Computed values

α-Y2Si2O7 [No. 2] by DFT-PBEsol (remark: without LO-TO splitting) => highest-frequency Γ mode without LO–TO splitting 1016 cm^-1